First-principles data

formula  space group  system  functional  remark  result
Cu₂PdGeSe₄  I4̄2m  -  r2SCAN  -  average Cu Bader charge 0.46 e; average Pd Bader charge 0.14 e; average Ge Bader charge 0.92 e; average Se Bader charge -0.50 e
CaPd₃S₄  Pm3̄n  -  r2SCAN  -  Fermi-level DOS projected onto Ca 3d orbitals (per eV per Ca atom) 0.010; Fermi-level DOS projected onto Pd 4d orbitals (per eV per Pd atom) 0.035; Fermi-level DOS projected onto S 3p orbitals (per eV per S atom) 0.044
Nb₃PSe₃  P6₃/m  -  r2SCAN  -  unscreened free-carrier plasma energy ħω_p 2.02 eV; lowest bare plasma energy over all polarisations 1.63 eV; lowest plasmon energy ħω_pl 20.44 eV; solar absorptance of an opaque sample 54 %; visible light transmittance of a 10 nm film 37 %; spectral width of the indefinite-permittivity range 0.00 eV
fcc Au(100)/cubic CuI(100) stack, lattice match 2  -  -  r²SCAN+rVV10  this method failed a lab check: work of separation  work of separation 0.982 J m-2
Mn8O21  P-1  -  r²SCAN+U  -  ΔE_hull 421 meV atom⁻¹; volumetric mass density 3.40 g/cc
Sr₂ZnO₂Cl₂  C2/m  -  DD-RSH-CAM  -  computed lowest direct band-gap energy E_dir 7.045 eV
bcc Cr(111)/trigonal SrZn₂As₂(0001) stack  -  -  r²SCAN+rVV10  this method failed a lab check: work of separation  work of separation 2.67 J m-2
Ag₂HgSiTe₂Se₂  C2  -  HSE06  -  formation energy -0.3 eV/atom
P-43m Cu3TaSe4(110) on Fd-3m MgAl2O4(110)  -  -  r²SCAN+rVV10  -  shortest interatomic distance across the interface 2.03 Å
Fe2(SeO3)3  P63/m  -  r²SCAN+U  -  electron effective mass m* 33.00 mₑ
Sc₃AsSe₂  Immm  -  r2SCAN  -  F_vib(50 K) 31 meV atom⁻¹; F_vib(100 K) 28 meV atom⁻¹; F_vib(200 K) 11 meV atom⁻¹; F_vib(298 K) -18 meV atom⁻¹; F_vib(600 K) -147 meV atom⁻¹; F_vib(1000 K) -379 meV atom⁻¹
BaPb₃S₄  Cmmm  -  AM05  doubtful  electron effective mass m* 0.18 mₑ
SrAg2In  P63/mmc  -  r2SCAN  -  formation energy -0.3 eV/atom
Ru₃Sn₇  Im3̄m  -  r2SCAN  -  formation energy -0.2 eV/atom
K2Tl2P2S6  C2/m  -  r²SCAN+rVV10  -  electron effective mass along [001] 0.49 mₑ; electron m* (∥ b) 0.66 mₑ; effective mass of electrons normal to the (100) plane 1.6 mₑ
Cs₂Sn₂Se₃(100) slab  P2₁3  -  r²SCAN+rVV10  -  VBM depth below vacuum 3.7 eV
Pt₇In  Fm3̄m  -  PET-MAD-S 1.6 (machine-learned potential)  -  vL (polycrystal) 3.702 km s⁻¹; polycrystalline transverse sound velocity 1.546 km s⁻¹; θD from the mean sound velocity 207.8 K
Ni₄In  I4/m  -  r2SCAN  -  saturation magnetic polarisation Js 0.30 T; spin polarization of the density of states at the Fermi level -58 %
Tl3Bi2InS6  C2/m  -  r²SCAN shifted to the HSE06 gap+SOC  -  computed optical absorption onset relative to Eg 0.24 eV; photon energy at which the direct absorption coefficient reaches 10 μm⁻¹ 1.72 eV; α_direct at λ = 589 nm 22 per μm; ideal PCE at 0.5 μm absorber thickness (direct transitions only) 25.9 %
CsCl-type YbIn(110)/monoclinic ZrSe₃(001) stack  -  -  r²SCAN+rVV10  this method failed a lab check: work of separation  work of separation 1.68 J m-2
CrB₃  R3̄m  -  PBEsol  -  lowest ω_opt(Γ) (< 0 if imaginary) 286.0 cm^-1
olivine-type Ca₂GeS₄  -  -  r²SCAN+rVV10  -  K/G 2.37; longitudinal wave velocity 5.22 km s⁻¹; speed of sound (transverse waves) 2.71 km s⁻¹; mean sound speed 3.03 km s⁻¹; TD 309 K; glass limit of κ_lat 0.69 W/(m·K)
HfTa₂W₈  C2/m  -0.75% uniaxial strain along [001]  PET-OMat-S (machine-learned potential)  -  volume per atom 17 Å3/atom
Pu₂O₅  C2/c  -  r2SCAN  -  volume per atom 16 Å3/atom